Calculated properties

Q: What does r²SCAN give for CaAuSi2 (space group P21/m)?
A: The absorption of a small sphere in water (400 to 700 nm) is 11 μm²/μm³ and the absorption of a small sphere in water (700 to 1350 nm) is 5.0 μm²/μm³.

Task: estimate the r²SCAN result for Zr6ZnIn5 (space group Cmmm).
Answer: absorption of a small sphere in water (400 to 700 nm) 14 μm²/μm³ and absorption of a small sphere in water (700 to 1350 nm) 7.2 μm²/μm³